Calculated properties

PTaTi2 (Cmcm) was studied in PBEsol+DMFT, where its electronic heat capacity coefficient γ equals 7.048 mJ/(mol K²).

Within PBEsol+DMFT, Co5Rh4 (I4/mmm) is found to have an electronic heat capacity coefficient γ of 98.10 mJ/(mol K²).

Within PBEsol+DMFT, OSiTi3 (Cmcm) is found to have an electronic heat capacity coefficient γ of 5.855 mJ/(mol K²).

Within PBEsol+DMFT, AlCoRuTi (Pmmm) is found to have an electronic heat capacity coefficient γ of 2.032 mJ/(mol K²).